At the r2SCAN+D3(BJ) level, ordered Mg₀.₂Hg₀.₈S (I4̄m2) shows a mean electron mass of 0.07 m_e.

According to r2SCAN, without spin-orbit coupling, over all directions, MgZn7O8 (F-43m) has a mean electron mass of 0.23 m_e.

According to r2SCAN+rVV10, TiHSeCl (R3m) has a mean electron mass of 1.60 m_e.

At the r2SCAN+rVV10 level, Ag₄AuBr₅ (R3m) shows a mean electron mass of 0.13 m_e.

According to r2SCAN meta-GGA, Zn₄TeSSe₂ (P222₁) (periodic 2/2 multilayer) has a mean electron mass of 0.14 m_e.

At the r2SCAN+rVV10 level, Ca2SiTe4 (Pnma) shows a mean electron mass of 0.83 m_e.

At the r2SCAN+rVV10 level, SrPbSiS₄ (P2₁/m) shows a mean electron mass of 0.50 m_e.

At the r2SCAN+U level, RbZnMoF6 (Imma) shows a mean electron mass of 0.55 m_e.

According to HLE17, In2Ga2STe3 (P3m1) has a mean electron mass of 0.16 m_e.

At the GFN1-xTB (tight binding) level, GaB₃N₃P (R3m) shows a mean electron mass of 1.07 m_e.

According to r2SCAN+rVV10, BaAl2S4 (I422) has a mean electron mass of 0.69 m_e.

At the optB88-vdW level, HfSe2Cl2 (P-1) shows a mean electron mass of 1.02 m_e.

According to r2SCAN+rVV10, Cs5AtCl4 (I4/m) has a mean electron mass of 0.39 m_e.

At the r2SCAN meta-GGA level, AgInGeS₄ (I4̄) shows a mean electron mass of 0.27 m_e.

At the r2SCAN meta-GGA level, Mg₂In₂BrCl₅ (I4/mmm) shows a mean electron mass of 0.39 m_e.

According to r2SCAN meta-GGA, OsSbS (P2₁/c) has a mean electron mass of 1.40 m_e.

At the DFT-LDA level, Mg₂CdZnTe₄ (Pmm2) shows a mean electron mass of 0.11 m_e.

According to TM, BaSrScFeO₆ (F4̄3m) (remark: doubtful: the gap is so narrow that the bands may be inverted) has a mean electron mass of 0.76 m_e.

According to r2SCAN meta-GGA, Yb₂O₂Se (P3̄m1) (at p = 3 GPa) (remark: doubtful) has a mean electron mass of 0.61 m_e.

At the r2SCAN+rVV10 level, C₉H₇BN₁₀ (P1̄) shows a mean electron mass of 11.00 m_e.

At the r2SCAN+U level, MgCrVO₄ (Imma) shows a mean electron mass of 5.60 m_e.

At the HSE06+D3 level, O₂ClF (Cc) (remark: doubtful) shows a mean electron mass of 3.87 m_e.

At the HSE06 hybrid DFT level, MgHg₅S₆ (C222) shows a mean electron mass of 0.10 m_e.

At the r2SCAN meta-GGA level, Cu₄Zn₂SiGeS₈ (Amm2) shows a mean electron mass of 0.25 m_e.